{"compound": "AgMg2Pt", "space_group": "Fm-3m", "method": "r²SCAN", "unit-cell volume [Å³]": 265.1, "number of atoms in the cell": 16}
{"compound": "BaCaPbBi", "space_group": "Pmmm", "method": "r²SCAN", "conventional cell volume (4 atoms) [Å³]": 139.1}
{"compound": "Ni3ScTi2", "space_group": "P4/mmm", "method": "r²SCAN", "unit cell volume [Å³]": 85.46, "number of formula units Z": 1}
{"compound": "S5Se3Sn2Ti2", "space_group": "Pm", "method": "DFT-LDA", "unit cell volume (12 atoms) [Å³]": 250.0}